DFT results

r2SCAN run on KZrHP2O8 (No. 13) finished: formation energy from the elements = -2.66 eV/atom
r2SCAN run on Ag5MgLa6 (No. 71) finished: shear modulus of elasticity = 16.7 GPa, Young's modulus = 45.2 GPa, Poisson's coefficient ν = 0.35, theoretical density = 6.84 g/cc, bulk modulus of elasticity = 50.5 GPa, universal elastic anisotropy index = 0.80
r²SCAN+U run on Na2MnCO7P (No. 11) finished: Nv at room temperature = 3.6e+20 cm⁻³, spacing between the uppermost valence band and the next one of like spin = 0.00 eV, energy separation between the spin-up and spin-down valence-band maxima = 0.98 eV
r2SCAN run on LaPdP (P63/mmc), (10-12) surface, ending in PdP over 2 La finished: out-of-plane displacement of outer palladium atoms (positive away from the slab centre) = -0.13 angstrom, out-of-plane displacement of outer phosphorus atoms (positive away from the slab centre) = -0.24 angstrom
r²SCAN shifted to the HSE06 gap run on PaScSr2O6 (No. 14) finished: lowest photon energy with direct absorption coefficient α_dir ≥ 1 μm⁻¹ = 5.94 eV, calculated absorption onset relative to the band gap = 0.52 eV, lowest photon energy with direct absorption coefficient α_dir ≥ 10 μm⁻¹ = 6.27 eV, coefficient of direct absorption for 589 nm light = 0.00 per μm, theoretical maximum power conversion efficiency of a 0.5 μm thick solar cell from direct absorption = 0.0 %
r²SCAN with spin–orbit coupling run on Ta2Ni3Si (P63/mmc) finished: spin magnetization μ₀M = 0.43 T
r2SCAN run on WHoO4Br (No. 2) finished: 24 component of the elastic stiffness tensor in Voigt notation = 4.0 GPa, 25 component of the elastic stiffness tensor in Voigt notation = -1.3 GPa, 26 component of the elastic stiffness tensor in Voigt notation = 2.6 GPa, 34 component of the elastic stiffness tensor in Voigt notation = 4.0 GPa, 35 component of the elastic stiffness tensor in Voigt notation = 3.9 GPa, 36 component of the elastic stiffness tensor in Voigt notation = 0.6 GPa
evGW0@r²SCAN run on Cd3HgSe4 (Pmm2) finished: calculated electronic band gap = 0.80 eV
HSE06 run on NbAlBaO5 (No. 15), vacancy on the aluminum sublattice finished: ε(+2/+3) − Ev = 1.40 eV, Ec − ε(+2/+3) = 3.08 eV
HSE06 with spin–orbit coupling run on PX-phase lead titanium oxide, CB electrons finished: (PF/τ)_max (300 K) = 4.9 ×10¹⁰ W/(m K² s), (PF/τ)_max (600 K) = 10 ×10¹⁰ W/(m K² s), (PF/τ)_max (900 K) = 15 ×10¹⁰ W/(m K² s)
r2SCAN run on aluminum monoxycarbide (No. 33) finished: single-axis rms displacement u_rms (Al, 0 K) = 0.045 angstrom, single-axis rms displacement u_rms (C, 0 K) = 0.051 angstrom, single-axis rms displacement u_rms (O, 0 K) = 0.051 angstrom
r²SCAN+U run on WMnZnO6 (No. 102) finished: effective mass of electrons in the (001) plane = 1.4 mₑ, conduction-band effective mass along c = 2.4 mₑ